Calculated properties

Q: What does r2SCAN+rVV10 give for the body-centered cubic Nb(110)/tetragonal NbAs(001) interface?
A: The shortest nearest-neighbour distance across the interface is 2.54 Å.

Q: What does HSE06 give for Al on Si's site next to interstitial C in diamond cubic Si (space group Fd-3m) (remark: Al_Si–C_i(+1) can rearrange into a lower defect; Al_Si–C_i can rearrange into a lower defect; shallow levels aren't counted)?
A: The highest stable charge state is 1 e.

Task: estimate the r2SCAN+rVV10 with dielectric-dependent hybrid r2SCAN band edges result for tetragonal CuGaS₂(110) grown on tetragonal ZnGeP₂(110) (remark: not checked against measurements).
Answer: valence band offset (CuGaS₂ relative to ZnGeP₂) -0.28 eV and conduction band offset (CuGaS₂ relative to ZnGeP₂) 0.13 eV

Task: estimate the r2SCAN result for Sn₇Mg₃ (space group C2/m).
Answer: formation enthalpy 0.06 eV/atom

Q: What does r2SCAN+rVV10 give for Nb₂PbTl₂O₇ (space group C2/m)?
A: The mean Bader effective charge QB of Tl is 0.76 e, the mean Bader effective charge QB of Pb is 1.46 e, the mean Bader effective charge QB of Nb is 2.85 e and the mean Bader effective charge QB of O is -1.24 e.

Q: What does r2SCAN+U+rVV10 give for MnAgTl₂Br₆ (space group C2/m)?
A: The centre of gravity of the occupied Mn 3d states with respect to the Fermi energy is -3.87 eV, the Br 4p orbital occupancy per atom is 5.4 and the centre of gravity of the occupied Br 4p states with respect to the Fermi energy is -2.18 eV.

Q: What does r2SCAN give for AlInSrO₄ (space group R3̄)?
A: The average volume per atom is 15.4 A^3/atom.

Q: What does r2SCAN give for GaLaSi (space group Pmma)?
A: The orbital-resolved DOS at EF for La 5d (eV⁻¹ per La atom) is 0.33, the orbital-resolved DOS at EF for La 4f (eV⁻¹ per La atom) is 0.065, the orbital-resolved DOS at EF for Ga 4s (eV⁻¹ per Ga atom) is 0.012, the orbital-resolved DOS at EF for Ga 4p (eV⁻¹ per Ga atom) is 0.089 and the orbital-resolved DOS at EF for Si 3p (eV⁻¹ per Si atom) is 0.14.

Task: estimate the the study of a defect in HSE06 (with r2SCAN+rVV10's lattice and size correction) result for Ru on Nd's site in Nd3S2Br5 (space group Pnma) (remark: 4f levels left out).
Answer: HSE06 donor charge transition level below the conduction band minimum 2.85 eV, defect acceptor charge transition level (CTL) relative to EV from the HSE06 hybrid functional 1.81 eV and deepest defect transition level measured from the nearer of the VBM and CBM (HSE06) 1.81 eV

Q: What does r2SCAN give for Mn₅Ge₃ (space group P6₃/mcm) (remark: without LO-TO splitting)?
A: The highest optical phonon frequency at Γ is 347 1/cm.

Q: What does HSE06 with spin–orbit coupling give for positive charge carriers (holes) in thallium oxalate (space group P2₁/c)?
A: The largest ratio of power factor to scattering time at 300 K is 16 ×10¹⁰ W/(m K² s), the largest ratio of power factor to scattering time at 600 K is 32 ×10¹⁰ W/(m K² s) and the largest ratio of power factor to scattering time at 900 K is 38 ×10¹⁰ W/(m K² s).

Task: estimate the r2SCAN+rVV10 result for ZrP₂S₇ (space group Fddd).
Answer: EFG tensor eigenvalue Vzz for Zr -6.39 ×10²¹ V/m², ηQ(Zr) 0.96, size of the Zr NMR quadrupolar coupling CQ 27.2 MHz, highest Zr NQR frequency 7.24 MHz, EFG tensor eigenvalue Vzz for P -2.95 ×10²¹ V/m² and ηQ(P) 0.88

Task: estimate the r2SCAN+rVV10 result for CaAgNaBr₄ (space group Imma).
Answer: energy above the convex hull 26 meV per atom, cohesive energy 3.38 eV/atom and density ρ 3.90 g/cm3

Task: estimate the r2SCAN+rVV10 result for Zr₂Y₃N₄ (space group P3̄m1).
Answer: elastic constant C11 336 GPa, elastic constant C12 78.7 GPa, elastic constant C13 68.8 GPa, elastic constant C33 281 GPa, elastic constant C44 37.6 GPa and elastic constant C14 -9.3 GPa

Task: estimate the r2SCAN+U result for Mn2SnF6 (space group C2/m).
Answer: hole effective mass along c 1.5 m₀, b-axis hole mass mh,b 3.1 m₀ and hole effective mass along a* 16 m₀

Q: What does HSE06 with spin–orbit coupling give for conduction electrons in ZrCdRbF₇ (space group Cmcm)?
A: The thermopower at 900 K for a doping level of 1e+18 cm⁻³ is -572 uV/K, the thermopower at 900 K for a doping level of 1e+19 cm⁻³ is -375 uV/K and the thermopower at 900 K for a doping level of 1e+20 cm⁻³ is -188 uV/K.

Q: What does HSE06 give for the Sc_Zr–La_Zr center in monoclinic zirconium oxide (remark: the host may rearrange around La_Zr–Sc_Zr(+1); a lower state of La_Zr–Sc_Zr(+1) may be missing; shallow levels aren't counted)?
A: The highest stable charge state is 1 e.

Q: What does PBEsol+DMFT at 600 K with a fixed double counting, paramagnetic give for YCoSn (space group Pnma)?
A: The paramagnetic DMFT band gap is 0.0 eV, the m*/m_DFT from DMFT is 1.53, the Sommerfeld coefficient γ per formula unit from DMFT is 9.9 mJ/(mol K²), the DMFT local moment μ_loc (instantaneous) is 1.495 Bohr magnetons and the long-time local moment from DMFT is 0.41 Bohr magnetons.

Q: What does LDA give for BaMgHg2Al2 (space group P-3m1)?
A: The average volume per atom is 23.6 A^3/atom.

Q: What does r2SCAN give for BaRuRhP2 (space group I-4m2)?
A: The average volume per atom is 19.9 A^3/atom.

Task: estimate the HSE06 result for AlAuSe₂ (space group P2₁/m).
Answer: calculated SOC-corrected band gap 0.00 eV

Task: estimate the r2SCAN+rVV10 result for C14N4Cl4F6 (space group P-1).
Answer: electron effective mass me* at 8° from a 1.9 m₀ and electron effective mass at 11° from the normal to the ac plane 12 m₀

Task: estimate the r2SCAN result for Ga₂Ca (space group Imma).
Answer: reflectance trough wavelength 670 nm and reflectance at the dip 53 %

Q: What does vdW-DF give for ZrSr₆O₈ (space group Fm3̄m)?
A: The lowest q = 0 optical phonon frequency ν_opt (minus sign if imaginary) is 65.98 1/cm.